Calculated properties

1. Sc2Rh5SiB2 [P4/mbm, #127]: DFT (r2SCAN) electron–phonon mass-enhancement parameter λ 0.27, relative contribution of the three lowest phonon branches to λ 26 %, SC transition temperature (Tc) 0.00 K, anisotropic Tc 0.00 K, renormalized Sommerfeld coefficient γ0(1 + λep) 5.8 mJ/(K² mol of formula units), total DOS at the Fermi level (both spins) 0.19 per eV per atom
2. D019 Ti3In [P63/mmc, #194]: DFT (r2SCAN) electron–phonon mass-enhancement parameter λ 0.31, relative contribution of the three lowest phonon branches to λ 19 %, SC transition temperature (Tc) 0.00 K, anisotropic Tc 0.00 K, renormalized Sommerfeld coefficient γ0(1 + λep) 8.0 mJ/(K² mol of formula units), total DOS at the Fermi level (both spins) 0.64 per eV per atom
3. Ti3GaC2 MAX phase: DFT (r2SCAN) electron–phonon mass-enhancement parameter λ 0.23, relative contribution of the three lowest phonon branches to λ 28 %, SC transition temperature (Tc) 0.00 K, anisotropic Tc 0.00 K, renormalized Sommerfeld coefficient γ0(1 + λep) 4.8 mJ/(K² mol of formula units), total DOS at the Fermi level (both spins) 0.28 per eV per atom
4. YPdGa2 intermetallic [Cmcm, #63]: DFT (r2SCAN) electron–phonon mass-enhancement parameter λ 0.37, relative contribution of the three lowest phonon branches to λ 26 %, SC transition temperature (Tc) 0.13 K, anisotropic Tc 0.15 K, critical temperature Tc estimated with McMillan's equation 0.14 K, Tc^AD 0.15 K